Calculated properties

When unstrained RuAl (B2, Pm-3m) is measured, the density is 7.95 g/cm³. Calculations on CsCl-type RuAl (under uniaxial strain of +1.6% in the [110] direction) with DFT (PBEsol) yield a D_calc of 8.006 g/cm³, an average nearest-neighbor distance of 2.569 angstrom, a min. Al–1NN distance of 2.569 angstrom, a maximum distance from Al to its first-shell neighbors of 2.600 angstrom and a mean transverse strain ε_trans of -0.408 %.

Calculations on Co2 O6 Rb1 in Fd-3m, cubic with DFT (r2SCAN) yield a D_calc of 4.61 g/cm³, a formation energy with respect to competing phases of 275 meV/atom, an E_coh of 3.89 eV per atom and a density of states at the Fermi level of 0.58 per eV per atom.

Calculations on K1 Mo1 O3 in Pm-3m, cubic with DFT (r2SCAN) yield a D_calc of 5.06 g/cm³, a formation energy with respect to competing phases of -1 meV/atom, an E_coh of 5.23 eV per atom and a density of states at the Fermi level of 0.21 per eV per atom.

In experiments on BeAl2O4 (Pnma), the density is 3.76 g/cm³ (orthorhombic, theoretical density). With DFT (r2SCAN), we obtain for chrysoberyl (BeAl2O4) a D_calc of 3.71 g/cm³, a formation energy with respect to competing phases of -16 meV/atom and an E_coh of 6.42 eV per atom.

With DFT (r2SCAN), we obtain for Ge1 Li2 O4 Zn1 in Pc, monoclinic a D_calc of 4.16 g/cm³, a formation energy with respect to competing phases of -35 meV/atom and an E_coh of 4.53 eV per atom.

With DFT (r2SCAN), we obtain for Na1 Nb3 Se6 in P-62m, hexagonal a D_calc of 5.22 g/cm³, an E_coh of 4.67 eV per atom and a density of states at the Fermi level of 0.67 per eV per atom.

Calculations on Pb3 S17 Zn17 in P3m1, trigonal with DFT (r2SCAN) yield a D_calc of 4.90 g/cm³, a formation energy with respect to competing phases of 27 meV/atom, an E_coh of 3.14 eV per atom and a density of states at the Fermi level of 0.04 per eV per atom.

Calculations on B2 Ir2 Sr1 in I4/mmm, tetragonal with DFT (PBE) yield a D_calc of 9.93 g/cm³, an E_coh of 6.29 eV per atom and a density of states at the Fermi level of 0.16 per eV per atom.

Calculations on Gd1 Pt4 Rb1 in F-43m, cubic with DFT (r2SCAN) yield a D_calc of 14.49 g/cm³, an E_coh of 5.20 eV per atom and a density of states at the Fermi level of 0.67 per eV per atom.

With DFT (r2SCAN), we obtain for Cu1 O3 Si1 in Pmma, orthorhombic a D_calc of 3.98 g/cm³, a formation energy with respect to competing phases of 52 meV/atom and an E_coh of 5.48 eV per atom.

Calculations on Cd1 Cr2 Te4 in Fd-3m, cubic with DFT (r2SCAN) yield a D_calc of 6.07 g/cm³, a formation energy with respect to competing phases of -2 meV/atom and an E_coh of 2.94 eV per atom.

Calculations on K2 Li1 O9 V3 in Pna2_1, orthorhombic with r2SCAN+U yield a D_calc of 2.73 g/cm³.